DFT results

Fr₃BiF₈ (space group P6₃mc, no. 186) was studied in r²SCAN, where its volume of the unit cell (Z = 2) equals 529.2 Å³.
Within MS-B86bl, hexagonal close-packed Ti is found to have a volume of the unit cell of 34.81 Å³ and a number of atoms in the cell of 2.
Within GGA-PBEsol, Ga₃Al₂N₂SbP₂ (space group Cm, no. 8) is found to have a volume of the unit cell (20 atoms) of 341.0 Å³.
Within PBE+U, NiSb₂F₁₂ (space group I-42d, no. 122) is found to have a volume of the unit cell of 963.6 Å³ and a number of formula units Z of 4.
Within r2SCAN+D4, C6H6O4N2S (space group Cc) is found to have a volume of the unit cell of 763.0 Å³ and a number of formula units Z of 4.
Within r²SCAN, K₃FeO₄ (space group I4/mmm, no. 139) is found to have a volume of the unit cell of 277.6 Å³ and a number of atoms in the cell of 16.
Within rev-vdW-DF2, TiPt₃Se₈ (space group C2/m, no. 12) is found to have a volume of the unit cell (24 atoms) of 510.3 Å³ and a volume per atom of 21.26 Å³.
YPd₂Al (space group P6₃/mmc, no. 194) was studied in PET-OMAD-S (machine-learned potential), where its volume of the unit cell (8 atoms) equals 146.0 Å³.
Within GGA-PBEsol, Cs₂RbNbOF₅ (space group I4mm, no. 107) is found to have a volume of the unit cell (20 atoms) of 409.0 Å³.
AsAlNP (space group R3m, no. 160) was studied in LDA, where its volume of the unit cell (hexagonal axes, 12 atoms) equals 192.5 Å³.
Within HSE, Ba₂Zn₂Al (space group Immm, no. 71) is found to have a volume of the unit cell (10 atoms) of 308.8 Å³ and a volume per atom of 30.88 Å³.
Within r2SCAN+rVV10, Y₅Te₇ (space group C2/m, no. 12) is found to have a volume of the unit cell (Z = 2) of 764.4 Å³.
InGa₂Al₂ (space group P4/mbm, no. 127) was studied in r²SCAN, where its volume of the unit cell equals 189.6 Å³, its number of formula units Z equals 2 and its volume per atom equals 18.96 Å³.
matlockite-type BiOI was studied in PBE+D3(BJ), where its volume of the unit cell equals 146.4 Å³ and its number of atoms in the cell equals 6.
LaTa₅N₄ (space group Pmmm, no. 47) was studied in r²SCAN, where its volume of the unit cell equals 137.1 Å³, its number of atoms in the cell equals 10 and its volume per atom equals 13.71 Å³.
Within r2SCAN+U, Mg₂HfTiO₆ (space group R3, no. 146) is found to have a volume of the unit cell (hexagonal axes) of 324.0 Å³ and a number of formula units Z of 3.